Computed values

| crystal | space group | system | method | result |
|---|---|---|---|---|
| Au4Zn3Ga | I4/mmm | - | r²SCAN | electrons per atom (filled shells, Ga 4p) 2.9; band centre from the Fermi level (filled shells, Ga 4p) -4.43 eV |
| La3HfBi5 | P6_3/mcm | (0001)-oriented surface, La3Bi3 termination above HfBi2 and, on the other side, HfBi2 termination above La3Bi3 | r²SCAN+rVV10 | mean surface energy 1.04 J/m²; mean tensile surface stress averaged over directions 0.4 N/m |
| Mg2V3O8 | C2/m | - | r²SCAN+U | electron mass (at 4° from c) 2.0 m_e; electron mass (at 4° from the normal to the bc plane) 8.8 m_e; electron mass (along b) 12 m_e |
| RhBi2 | Pnnm | - | r²SCAN+rVV10 | states at Fermi level with spin-orbit coupling 0.31 per eV per atom |